Calculated properties

HSE06 hybrid DFT predicts that the AuBaGa (001) surface (space group P2<sub>1</sub>3, #198) (13.8-Å-thick slab) has a workfunction of 2.72 eV. r2SCAN+SOC predicts that the (100) surface of Sc2ZrGa2 (space group P4/mbm) (11.4 Å film) has a workfunction of 3.61 eV. r2SCAN+SOC predicts that the (110) surface of TiPtAu (space group I4mm) (4.7 Å film) has a workfunction of 4.64 eV. r2SCAN meta-GGA predicts that the (101) surface of LaCu2Zn4 (space group I4/mmm) (12.1 Å film) has a workfunction of 4.51 eV. r2SCAN meta-GGA gives the LaPt<sub>2</sub>Sn<sub>2</sub> (001) surface (space group P2<sub>1</sub>/m, #11) (terminated by La over Sn) a workfunction of 2.10 eV. r2SCAN meta-GGA gives the Ga<sub>2</sub>Sc (103) surface (space group Imma, #74) (terminated by Sc over 2 Ga) a workfunction of 4.22 eV. r2SCAN meta-GGA gives the Al<sub>2</sub>Pt<sub>5</sub>Y (001) surface (space group I4/mmm, #139) (terminated by 2 Pt over 2 Al) a workfunction of 5.42 eV. DFT (PBEsol) gives a (001)-oriented slab of Au<sub>3</sub>Pd<sub>4</sub> (~10 Å thick ({110} of the parent cubic lattice), outermost Pd replaced by Ag) a workfunction of 4.27 eV. r2SCAN meta-GGA gives the MnPt<sub>2</sub>Ta (101) surface (space group I4/mmm, #139) a workfunction of 4.32 eV. DFT (PBEsol) predicts that the CrMo<sub>4</sub>V<sub>4</sub> (110) surface (space group I4/mmm, #139) (12.8-Å-thick slab) has a workfunction of 4.70 eV. r2SCAN meta-GGA predicts that the (0001) surface of Y3MgZn4 (space group R-3m) (ending in Mg over Zn) has a workfunction of 3.78 eV. r2SCAN meta-GGA predicts that the (11-3) surface of HfNb8 (space group C2/m) (ending in HfNb8 over HfNb8) has a workfunction of 4.53 eV. r2SCAN meta-GGA gives the (001) surface of Sr2Zn2Al (space group Immm) a workfunction of 2.06 eV. r2SCAN meta-GGA gives the Co<sub>2</sub>Lu<sub>2</sub>NP<sub>2</sub> (111) surface (space group C2/m, #12) a workfunction of 4.22 eV. r2SCAN meta-GGA predicts that the Bi<sub>2</sub>Sb<sub>2</sub>Sn (01-15) surface (space group P-3m1, #164) has a workfunction of 4.14 eV. r2SCAN+rVV10 predicts that the (010) surface of Zn3SbTe2 (space group Imm2) has a workfunction of 5.08 eV. r2SCAN meta-GGA predicts that the (001) surface of tetragonal Mo2B (space group I4/mcm) (ending in 2 Mo over B) has a workfunction of 4.92 eV. r2SCAN meta-GGA predicts that the Cr<sub>5</sub>Ge<sub>3</sub> (110) surface (space group I4/mcm, #140) (terminated by a half layer of Ge over Cr<sub>2</sub>Ge) has a workfunction of 4.66 eV. r2SCAN meta-GGA gives the Rh<sub>4</sub>SbSn<sub>3</sub>Sr<sub>2</sub> (001) surface (space group P-4m2, #115) (terminated by Sr over Sn) a workfunction of 2.12 eV. r2SCAN+rVV10 gives the Ga<sub>7</sub>Pt<sub>4</sub>Y<sub>3</sub> (001) surface (space group C2/m, #12) a workfunction of 4.21 eV. r2SCAN meta-GGA gives the AlBa<sub>6</sub>Zn (103) surface (space group I4/mmm, #139) (terminated by Zn over 3 Ba) a workfunction of 2.38 eV. r2SCAN meta-GGA predicts that the CoMg<sub>4</sub>Sc<sub>2</sub> (001) surface (space group I4/mmm, #139) has a workfunction of 3.32 eV. r2SCAN meta-GGA gives the (100) surface of SmTl (space group Pm-3m) (ending in half a plane of Sm over Tl) a workfunction of 2.53 eV. DFT (PBEsol) predicts that the (11-20) surface of CoAuIn3 (space group P3m1) (9.0 Å film) has a workfunction of 4.43 eV. HSE06 hybrid DFT predicts that the (001) surface of MnFeB3 (space group Cmcm) (7.4 Å film) has a workfunction of 5.06 eV. r2SCAN meta-GGA gives the Ga<sub>4</sub>Mn (211) surface (space group Im-3m, #229) (terminated by 2 Ga over MnGa<sub>2</sub>) a workfunction of 4.29 eV. r2SCAN meta-GGA predicts that the Li<sub>3</sub>N<sub>4</sub>Ni<sub>4</sub>Sr<sub>3</sub> (101) surface (space group Immm, #71) (terminated by Sr over Ni<sub>2</sub>N<sub>2</sub>) has a workfunction of 2.45 eV. r2SCAN meta-GGA predicts that the Nb<sub>5</sub>Ni<sub>4</sub>P<sub>4</sub> (110) surface (space group I4/m, #87) (NSP calculation) has a workfunction of 4.12 eV. r2SCAN meta-GGA gives the Cu3Au-type HfIr<sub>3</sub> (100) surface (terminated by HfIr over 2 Ir) a workfunction of 4.80 eV. r2SCAN meta-GGA gives the CuAl2-type dimanganese boride (112) surface a workfunction of 4.04 eV. r2SCAN meta-GGA gives a (110)-oriented slab of iron monosilicide (thickness ~14 Å, Ru replacing the outermost Fe atoms) a workfunction of 4.91 eV. DFT (PBEsol) gives the NiZn<sub>4</sub>Zr<sub>5</sub> (101) surface (space group P4/mmm, #123) (9.6-Å-thick slab) a workfunction of 4.09 eV.